DFT results

| compound | symmetry | system | theory | harmonic heat capacity at 298 K by a learned potential [J/(mol K)] |
|---|---|---|---|---|
| LiPd₄InGe | P4/mmm | element: Li | a learned potential, harmonic, at constant volume, on a structure that the potential relaxed and DFT didn't | 162.4 |